Computed values

r²SCAN predicts that Ga<sub>2</sub>InPd<sub>2</sub>Sc (P-3m1) has a 3d-projected local density of states at the Fermi level per eV per scandium atom of 0.94, a 4d-projected local density of states at the Fermi level per eV per palladium atom of 0.27, a 5s-projected local density of states at the Fermi level per eV per indium atom of 0.064, a 5p-projected local density of states at the Fermi level per eV per indium atom of 0.26, a 4s-projected local density of states at the Fermi level per eV per gallium atom of 0.069 and a 4p-projected local density of states at the Fermi level per eV per gallium atom of 0.37.
r2SCAN+U gives V<sub>2</sub>HfO<sub>6</sub> (Pbcn) a ΔH<sub>f</sub> of -2.9 eV atom⁻¹.
r2SCAN+rVV10 shifted to the HSE06 gap gives ScZnRbSe<sub>3</sub> (Cmcm) a calculated absorption threshold measured from the band-gap energy of 0.10 eV, a direct absorption edge (α = 10 μm⁻¹) of 3.17 eV, an α at 589 nm (direct transitions only) of 0.00 per μm and an ideal solar cell efficiency η (thickness L = 0.5 μm, direct absorption) of 8.7 %.
r²SCAN predicts that the (001) surface of La2Au4Zn3Al (P-4m2) (ending in half a plane of Au over Zn) has a specific surface energy of 1.1 J/m^2.
r2SCAN+U gives BaCeI2Br2 (C2/c) an occupation n_5p per I atom of 5.5, a VBM-referenced center of mass of the occupied I 5p partial DOS of -4.52 eV, an occupation n_4p per Br atom of 5.6 and a VBM-referenced center of mass of the occupied Br 4p partial DOS of -5.40 eV.
r²SCAN gives ZnGa2SiN4 (Pmn21) an average volume per atom of 11 Å³/atom.
HSE predicts that Co<sub>2</sub>LiIO<sub>6</sub> (R3) (+1.5% biaxial strain in the (10-10) plane) has a lattice constant c of 13.03 angstrom, a calculated density of 5.818 g/cm³, a nearest-neighbor distance averaged over all atoms of 1.939 angstrom, a minimum first-shell coordination distance d<sub>min</sub> of Li of 2.156 angstrom, a longest Li bond length in the first coordination shell of 2.216 angstrom and a strain perpendicular to the (10-10) plane of -1.113 %.
vdW-DF2 predicts that CuHgSe<sub>2</sub>O<sub>6</sub> (P2<sub>1</sub>/c) has a length of lattice vector a of 7.888 angstrom, a unit cell dimension b of 10.819 angstrom, a lattice constant c of 7.672 angstrom and a β of 94.25 deg.
r²SCAN gives Mg6AgAu3 (P21/m) a ΔH<sub>f</sub> of -0.4 eV atom⁻¹.
r²SCAN gives Zn<sub>4</sub>Cu<sub>5</sub>Sr<sub>2</sub> (Fmmm) (remark: metallic, and in good metals electrons carry most of the heat) a B/G of 2.45, a P-wave velocity V<sub>P</sub> of 4.08 km s⁻¹, a speed of sound (transverse waves) of 2.10 km s⁻¹, a Debye-averaged speed of sound of 2.35 km s⁻¹, a Debye temperature θ<sub>D</sub> of 267 K and a κ<sub>min</sub> of 0.67 W m-1 K-1.
DD-RSH-CAM gives a C substitutional on O in Sn<sub>3</sub>O<sub>4</sub> (P4<sub>2</sub>/mbc) (site 8h at 0.1 0.62 0) (remark: further charges may be stable) a charge-state transition level (0/-) referenced to the VBM of 1.21 eV, a charge-state transition level (0/-) under the CBM of 1.69 eV, a charge-state transition level (-/2-) referenced to the VBM of 1.57 eV and a charge-state transition level (-/2-) under the CBM of 1.33 eV.
r2SCAN+rVV10 predicts that BaMgSnSb2 (Cmc2_1) has an interband absorption onset energy of 0.54 eV, a solar absorptance of an opaque sample of 51 %, a T<sub>lum</sub> (film thickness 10 nm) of 28 %, a width of the energy range where the principal components of Re ε differ in sign of 0.00 eV and a mean imaginary dielectric constant ε₂ due to interband transitions at wavelengths of 800 to 2500 nm of 17.
GGA-PBEsol predicts that LaZnAl (Imm2) has an electronic density of states near the Fermi level (within about 0.2 eV) of 0.528 states/eV per atom.
rVV10 predicts that InSbS3 (Cmc21) (+2.4% uniaxial strain along [010], other dimensions held) has a lowest optical-branch frequency at the BZ center (negative for an imaginary mode) of 21.36 cm⁻¹.
r²SCAN gives Al<sub>2</sub>Ag<sub>2</sub>Ca (P4/nmm) an avg. Bader charge (Ca) of 1.41 e, an avg. Bader charge (Ag) of -1.69 e and an avg. Bader charge (Al) of 0.98 e.
r²SCAN predicts that ZnCuPdNi (F-43m) has an avg. Bader charge (Ni) of -0.03 e, an avg. Bader charge (Pd) of -0.48 e, an avg. Bader charge (Cu) of 0.11 e and an avg. Bader charge (Zn) of 0.40 e.
r2SCAN+U+rVV10 gives alpha-CrF<sub>4</sub> a C11 of 33.0 GPa, a C12 of 13.1 GPa, a C13 of 9.7 GPa, a C33 of 307 GPa, a C44 of 21.6 GPa and a C66 of 18.7 GPa.
r2SCAN+rVV10 gives BiSiTe<sub>3</sub> (01-15) (R-3) (Te termination above Te, Bi, Si and Te) a specific surface energy of 0.3 J/m^2.
r2SCAN + spin-orbit coupling gives Sc2CrRh9 (P4/mmm) a magnetocrystalline anisotropy constant of -0.21 MJ/m³ and a magnetocrystalline energy of -0.22 meV per magnetic atom.
r²SCAN gives Gd3In5O12 (P31m) an average volume per atom of 14 Å³/atom.
HSE gives a U-on-Pb antisite defect in UPbO<sub>4</sub> (Pbcm) (remark: further charges may be stable) a charge-state transition level (4+/3+) referenced to the VBM of 0.50 eV, a charge-state transition level (4+/3+) under the CBM of 2.64 eV, a charge-state transition level (3+/2+) referenced to the VBM of 1.49 eV, a charge-state transition level (3+/2+) under the CBM of 1.65 eV, a charge-state transition level (2+/-) referenced to the VBM of 1.80 eV and a charge-state transition level (2+/-) under the CBM of 1.33 eV.
r2SCAN + spin-orbit coupling predicts that NiVNb (Imma) has a m<sub>orb</sub>(V) for M ∥ b of -0.001 Bohr magnetons, a m<sub>orb</sub>(Ni) for M ∥ b of 0.019 Bohr magnetons, an orbital moment μ<sub>L</sub> of Nb for spins parallel to the a axis of 0.000 Bohr magnetons, an orbital moment μ<sub>L</sub> of V for spins parallel to the a axis of -0.007 Bohr magnetons and an orbital moment μ<sub>L</sub> of Ni for spins parallel to the a axis of 0.023 Bohr magnetons.
r²SCAN gives PtCuAg<sub>2</sub>O<sub>4</sub> (P2/m) a C46 of -0.3 GPa.
r²SCAN gives a (100)-oriented surface of cuprostibite (Cu<sub>2</sub>Sb) (Cu<sub>2</sub>Sb termination above Cu<sub>2</sub>Sb) an electron work function of 4.7 eV.
r2SCAN+rVV10 gives PbZrBa<sub>2</sub>O<sub>6</sub> (I4/m) an average electron effective mass of 0.38 m_0.
r²SCAN gives NbInS<sub>2</sub> (P6<sub>3</sub>/mmc) an occupation n_5s per In atom of 1.5, a barycentre of the filled part of the In 5s band referenced to the Fermi energy of -4.27 eV, an occupation n_5p per In atom of 1.3, an occupation n_4d per Nb atom of 4.1, an occupation n_3p per S atom of 4.4 and a barycentre of the filled part of the S 3p band referenced to the Fermi energy of -3.89 eV.
r2SCAN+rVV10 predicts that CaAs (P-62m) has an occupation n_4s per As atom of 1.8, a VBM-referenced center of mass of the occupied As 4s partial DOS of -10.50 eV, an occupation n_4p per As atom of 4.5 and a VBM-referenced center of mass of the occupied As 4p partial DOS of -2.38 eV.
r2SCAN+rVV10 with HSE06 band edges predicts that the H interstitial in ordered WSe<sub>0.5</sub>S<sub>1.5</sub> (Pm) has a free-to-bound emission linewidth at 300 K (hole capture in charge state 0) of 0.17 eV.
r²SCAN predicts that PdLi (P-6m2) has a bare intraband plasma frequency ħω_p of 6.31 eV, a smallest principal value of unscreened ħω_p of 3.51 eV, a ħω of the lowest plasmon of 7.57 eV, a LSPR quality factor −ε′/ε″ (λ = 633 nm) of 0.57 and a solar absorptance of an opaque sample of 37 %.
GGA-PBEsol predicts that CsCaP (P4/nmm) (at 8 GPa) has a lowest optical-branch frequency at the BZ center (negative for an imaginary mode) of 67.22 cm⁻¹.
r²SCAN predicts that Ga<sub>6</sub>Mg<sub>2</sub>Ca (Immm) has a Drude plasma frequency of 4.50 eV, an rms band velocity at the Fermi level of 7.91 ×10⁵ m/s, a product of resistivity and mean free path of 19.9 ×10⁻¹⁶ Ω m², a minimum plasma frequency of 3.10 eV, a maximum plasma energy ħω_p of 5.75 eV and a figure of merit ρλ along the optimal transport axis of 12.5 ×10⁻¹⁶ Ω m².
r²SCAN gives Sr<sub>3</sub>SiO<sub>5</sub> (I4/mcm) a calculated density of 4.83 g/cm³ and a cohesion energy of 5.89 eV atom⁻¹.